Simulation summary

Calculations on triclinic Ag2TaXeF11 (P1, no. 1) with r2SCAN+rVV10 yield a unit-cell volume (Z = 1) of 225.2 Å³ and a volume per atom of 15.01 Å³.
Calculations on rhombohedral ScSbCo2O6 (R3, no. 146) with PET-OMat-S (machine-learned potential) (remark: not the ground state) yield a unit-cell volume (hexagonal axes) of 342.2 Å³ and a number of formula units Z of 3.
With PBEsol, we obtain for Ag3Sc2InSe6 (C2/m) a unit-cell volume of 628.3 Å³ and a number of formula units Z of 2.
With PBEsol, we obtain for orthorhombic CdSnPAs (I2_12_12_1, no. 24) a unit-cell volume (Z = 4) of 424.4 Å³.
Calculations on Ge2STe3 (Cm) with HSE06+D3(BJ) yield a unit-cell volume (12 atoms) of 366.6 Å³ and a volume per atom of 30.55 Å³.
Calculations on orthorhombic Ag2Sc4BiAsSe4 (C222, no. 21) with PBEsol yield a unit-cell volume of 673.3 Å³ and a number of atoms in the cell of 24.
Calculations on hexagonal ScZr2Ga6 (P6/mmm, no. 191) with r2SCAN yield a unit-cell volume (9 atoms) of 160.4 Å³.
With CHGNet 0.3.0 (machine-learned potential), we obtain for orthorhombic ZnSiN2 (Pna2_1, no. 33) a unit-cell volume of 169.0 Å³ and a number of formula units Z of 4.
With r2SCAN, we obtain for orthorhombic AlSbO4 (Cmm2, no. 35) a unit-cell volume of 1350 Å³ and a number of atoms in the cell of 132.
With r2SCAN, we obtain for monoclinic CaAl2ThO6 (P2_1/m, no. 11) a unit-cell volume (20 atoms) of 210.0 Å³.
Calculations on NaMgH3 (Pnma) with HSE06 yield a unit-cell volume (20 atoms) of 220.0 Å³.
With r2SCAN, we obtain for monoclinic Co2PtCu8 (C2/m, no. 12) a unit-cell volume of 262.0 Å³ and a number of atoms in the cell of 22.